Calculated properties

triclinic indium aluminum gallium selenide (In2AlGaSe6) (P1) by PBEsol -> K_0 27 GPa